Experiment gives Cr5B3 (I4/mcm) a thermal conductivity of 15.8 W/(m K) (Cr5B3 type). When Cr5B3 in #140 (at T = 300 K) is calculated with r2SCAN meta-GGA (remark: metallic, and in good metals electrons carry most of the heat; the lattice part leaves out scattering by electrons, so may be too high), the lattice contribution to the thermal conductivity parallel to a is 58 W/m·K, the lattice thermal conductivity along [010] is 58 W/m·K and the lattice thermal conductivity along [001] is 44 W/m·K. When HfCu2MgTe4 in #121 (-2% (001) biaxial strain) is calculated with DFT (PBEsol) (remark: doubtful), the ⟨ε∞⟩ is 10.47 and the orientationally averaged refractive index in the long-wavelength limit is 3.235. When CoVP2O8 in #11 is calculated with r²SCAN+U, the V/N is 11 Å3/atom. When the interface of AlN with In0.0625Al0.625Ga0.3125N, coherently strained to (10−10)-oriented AlN is calculated with HSE06+SOC, the CBO (In0.0625Al0.625Ga0.3125N relative to AlN) is -0.815 eV, the calculated bandgap of AlN is 5.635 eV and the calculated bandgap of In0.0625Al0.625Ga0.3125N is 4.453 eV. When a Se-site vacancy in antifluorite disodium selenide in #225 is calculated with r²SCAN+rVV10 with HSE06 band edges (remark: further charges may be stable), the number of singly occupied orbitals in the +2 charge state is 0.00, the number of singly occupied orbitals in the +1 charge state is 1 and the number of singly occupied orbitals in the 0 charge state is 0.00. When AlRe8Ti3 in #156 (+1.5% (0001) biaxial strain) is calculated with DFT (PBEsol), the calculated energy band gap is 0.0 eV. When AuVTi in #129 is calculated with r2SCAN meta-GGA, the elastic constant C11 is 165 GPa, the elastic constant C12 is 96.3 GPa, the elastic constant C13 is 118 GPa, the elastic constant C33 is 221 GPa, the elastic constant C44 is 54.1 GPa and the elastic constant C66 is 97.1 GPa. We ran r2SCAN meta-GGA on CoTaB2 in #62 and found that its absolute value of the nuclear quadrupole coupling constant of cobalt is 23.1 MHz and its highest NQR transition frequency for Co is 4.85 MHz. We ran r²SCAN+rVV10 with HSE06 band edges on N replacing S in 1T-platinum(IV) sulfide and found that its no-phonon line energy for hole trapping by the defect in charge state -1 is 0.81 eV, its E_rel (h⁺ capture at q = -1) is 0.22 eV, its ⟨ħω⟩ (h⁺ capture, initial q = -1) is 47 meV, its lower bound on the electron–phonon coupling strength (Huang–Rhys S) for hole capture at defect charge -1 is 4.8, its crossing-point barrier for nonradiative multiphonon hole capture by the center in charge state -1 is 0.39 eV and its photoluminescence peak energy for radiative recombination of a valence-band hole with the defect in charge state -1 is 0.59 eV. When Zr63Mg in #229 is calculated with DFT (PBEsol), the crystallographic density Dx is 6.78 g cm⁻³, the energy relative to the most stable decomposition products is 54 meV per atom and the total density of states (TDOS) at EF is 1.58 per eV per atom. We ran r2SCAN meta-GGA on GaFe2Y6 in #71 and found that its largest local spin moment inside an integration sphere is 2.38 μB. We ran r²SCAN shifted to the HSE06 gap on Fe2Ag2Sr3O5Se2 in #139 and found that its ordinary refractive index at 589 nm is 2.66 and its index of refraction along c at a wavelength of 589 nm is 2.75. When GaZn3AgS5 in #1 is calculated with r2SCAN meta-GGA, the ⟨q_Bader⟩(Ag) is 0.42 e, the ⟨q_Bader⟩(Zn) is 0.97 e, the ⟨q_Bader⟩(Ga) is 1.34 e and the ⟨q_Bader⟩(S) is -0.94 e. When SnHfO4 in #15 is calculated with DFT (PBEsol), the softest optical mode frequency at q = 0 (negative if unstable) is 112.3 cm⁻¹, the ⟨ε∞⟩ is 5.034 and the orientationally averaged refractive index in the long-wavelength limit is 2.244. When TaNbC in #11 is calculated with DFT (PBEsol), the softest optical mode frequency at q = 0 (negative if unstable) is 135.9 cm⁻¹, the electron-phonon coupling constant λ is 0.191 and the average distance an electron travels between collisions at room temperature is 14.02 nm. We ran r2SCAN meta-GGA on Pd12NbMg3 in #123 and found that its minimum niobium–palladium bond distance d_min is 2.74 Å, its nearest-neighbour Pd–Pd distance is 2.74 Å and its minimum magnesium–palladium bond distance d_min is 2.76 Å.